According to r2SCAN+rVV10, orthorhombic BaAg2GeSe4 in I222, #23 has a shear elastic modulus of 16.2 GPa, a Young's modulus E of 42.9 GPa, a Poisson ratio (ν) of 0.33, a mass per unit volume of 5.84 g/cm3, a bulk modulus of 37.5 GPa and a universal anisotropy of 0.71. In experiments on it, the density is 5.821 g/cm³ (orthorhombic, calculated from X-ray cell).

At the mBEEF level, the hexagonal YTlSeTe (11-20) surface in P-6m2, #187 (4.2 Å thick film) shows a surface electron affinity χ of 3.17 eV.

According to r2SCAN+rVV10, orthorhombic ScSe3 in Cmcm, #63 has a vibrational free energy at 50 K of 27 meV atom⁻¹, a vibrational free energy at 100 K of 23 meV atom⁻¹, a vibrational free energy at 200 K of 2 meV atom⁻¹, a vibrational free energy at 298 K of -30 meV atom⁻¹, a vibrational free energy at 600 K of -171 meV atom⁻¹ and a vibrational free energy at 1000 K of -419 meV atom⁻¹.

At the DFT-PBEsol level, Sc substituting for Al (6-fold site) in delta-Al3Ni2 in P-3m1 (1 in 18) shows a DOS within ~0.4 eV of E_F of 0.307 states/eV per atom.

According to r2SCAN+U+rVV10, C18H30Ni2O24Zn in C2 has an electron mass 2° off the c-axis of 24 m_e.

At the HISS level, a neutral nitrogen vacancy in cubic Cs2LiCoC6N6 in Fm-3m, #225 (32-site supercell) (remark: doubtful) shows a calculated max. energy gap near E_F of 3.093 eV.

At the DFT-r2SCAN level, triclinic Fe2Ga5Ge in P-1, #2 shows a formation energy of 0.11 eV/atom.

According to DFT-HSE06, CsYZnTe2Se in Cmcm has a calculated VBM–CBM gap of 2.12 eV.

At the a photodiode's simulation (drift-diffusion from r2SCAN+rVV10 and HSE06, with an input set by hand) level, cubic Ca3ZnTe4 in P-43m, #215 (wavelength: 355, thickness: 2000, diameter: 80, bias: 5, gap: HSE06, bands: semilocal, shift: 0.76) (remark: with an input set by hand) shows a photodiode quantum efficiency (QE) at 355 nm of 100 %.

At the DFT-r2SCAN level, tetragonal Ba2FeCu3As4 in P42/mcm, #132 shows a max. atomic moment of 3.00 μ_B, a volume magnetization μ_0M of 0.19 T, a modulus of the electron spin polarization P(E_F) of 47 % and an energy gain of the FM state over the most stable alternative spin configuration of 31 meV per magnetic atom.

At the r2SCAN+rVV10 level, orthorhombic CuMg3SbF5 in Pmn21, #31 shows a mean atomic volume of 12.9 A^3/atom.

According to DFT-r2SCAN, Zr2ZnSi2 in C2/c has a mean atomic volume of 16.8 A^3/atom.

At the r2SCAN with HSE06 band edges level, CoY on amorphous SiO2 (remark: a learned potential made the glass; doubtful) shows a hole barrier height of 6.176 eV.

At the DFT-r2SCAN level, monoclinic Na2HfSi4O11 in C2/c, #15 shows a hole effective mass at 6° from the c axis of 4.4 m_e, an effective mass of holes in the b direction of 5.2 m_e and an effective mass of holes at 6° to the bc-plane normal of 17 m_e.

According to r2SCAN+U, rhombohedral Sr3Fe2(SeO3)6 in R-3c, #167 has a bulk elastic modulus of 53 GPa.

At the HSE06 with spin–orbit coupling level, electrons in AgH3C5O3S in P-1 (remark: The electrons are so heavy that they may hop rather than move in bands, which the calculation assumes) shows a maximum S²σ/τ at room temperature of 4.4 ×10¹⁰ W/(m K² s), a maximum S²σ/τ at 600 K of 3.6 ×10¹⁰ W/(m K² s) and a maximum S²σ/τ at 900 K of 2.7 ×10¹⁰ W/(m K² s).